DFT results

PbB5O7F3 (space group Cmc21)
functional: r²SCAN
remark: signs depend on the cell's orientation
electronic contribution to the Pockels coefficient r51: 1.04 pm/V
electronic contribution to the Pockels coefficient r13: 1.00 pm/V
electronic contribution to the Pockels coefficient r33: -0.70 pm/V
electronic contribution to the Pockels coefficient r42: -0.48 pm/V
electronic contribution to the Pockels coefficient r23: -0.55 pm/V

Li4MnPtO6 (space group C2)
functional: r2SCAN+U
cell volume per atom: 8.7 Å^3/atom

Ba3As2P (space group P-62m)
functional: r²SCAN
powder SHG coefficient: 2.02 pm/V
d_max for E(2ω) ∥ E(ω): 2.92 pm/V
Miller's delta: 0.008 pm/V

mercury rhodium selenide (HgRh2Se4) (space group Fd-3m), mercury self-interstitial (Hg_i)
functional: r2SCAN with HSE06 band edges
ZPL energy for hole capture by the 0 charge state: 0.58 eV
dFC (hole capture, initial charge state 0): 0.06 eV
Eem (radiative h⁺ capture, initial charge 0): 0.52 eV
PL band width W(300 K) for hole capture by the 0 state: 0.13 eV

TcSn15Ge31Si16O (space group P1)
functional: r²SCAN
remark: the magnetic order is undecided
maximum local magnetic moment: 2.25 μB
magnetization: 0.02 T
energy of the lowest non-ferromagnetic order relative to the ferromagnetic state: 0.0 meV per magnetic atom

barium indium oxide (Ba2InO) (space group Cmcm)
functional: r2SCAN+rVV10
remark: elastically unstable
density: 5.86 g/cm³

Ta16AgAu (space group C2/m)
functional: r²SCAN
lattice parameter a: 10.28 Å
lattice parameter b: 9.683 Å
c: 6.876 Å
density: 16.48 g/cm³
mean distance to the closest neighbouring atom: 2.836 Å
lattice parameter β (conventional cell): 109.6 degrees

rubidium gadolinium copper sulfide (RbGd2CuS4) (space group Cmcm), (130) face, terminated by half a plane of Cu over Rb, from the bulk band edges
functional: r²SCAN
E_vac − E_VBM: 4.22 eV

HfH2Po (space group R3m)
functional: r²SCAN
conduction-band effective mass parallel to the ab plane: 0.32 m_0
me*[001]: 0.31 m_0

IrF3 (01-12)/Ta2O5 (100) stack
functional: r2SCAN+rVV10 with HSE06 band edges
valence-band edge of the film above that of the substrate: 1.96 eV
conduction-band edge of the film above that of the substrate: 0.51 eV

lanthanum nickel carbide (La2Ni5C3) (space group P4/mbm), (110) face, terminated by 2 Ni over La
functional: r²SCAN
work function φ: 3.87 eV

c-Zr3N4 (space group I-43d)
functional: r²SCAN
magnetization M: 0.00 μB/atom

Ta-Pt-Al compound TaPt2Al (space group P4/mmm)
functional: vdW-DF3-opt1
stiffness matrix element C13: 214.9 GPa
stiffness matrix element C33: 271.7 GPa
stiffness matrix element C44: 125.0 GPa
ν (Hill average): 0.368
aggregate compressional wave velocity VP: 4.402 km s⁻¹
aggregate shear-wave velocity VS: 2.013 km s⁻¹

silver gold fluoride (AgAu2F8) (space group P-1)
functional: r2SCAN+rVV10
45 component of the elastic stiffness tensor in Voigt notation: 1.2 GPa
46 component of the elastic stiffness tensor in Voigt notation: 5.0 GPa
56 component of the elastic stiffness tensor in Voigt notation: -1.0 GPa

cesium protactinium selenide (CsPaSe2) (space group P21/m)
functional: r2SCAN+rVV10
mean energy of the filled selenium 4p states measured from the Fermi level: -3.78 eV

YNiCu2 (space group Cmcm)
functional: r²SCAN
bulk modulus B0: 109 GPa